r2SCAN+U gives Ba3SrNiO5 [P4/nmm] a conventional cell volume of 363.6 Å³, a number of atoms in the cell of 20 and a volume per atom of 18.18 Å³.